| compound | space group | functional | L* (CIELAB colour) | a* (CIELAB colour) | b* (CIELAB color) | CIELAB chroma C* |
|---|---|---|---|---|---|---|
| Sc4Al3Sn | Pmm2 | DFT (r2SCAN) | 74 | -2 | 5 | 5 |
| MnPd7As2 (manganese palladium arsenide) | I4/mmm, No. 139 | DFT (r2SCAN) | 79 | 3 | 2 | 3 |
| ScMg3 | Fm-3m | DFT (r2SCAN) | 81 | 3 | 2 | 4 |
| Sr3MgZn8 | R3m | DFT (r2SCAN) | 89 | 0.00 | 0.00 | 0.00 |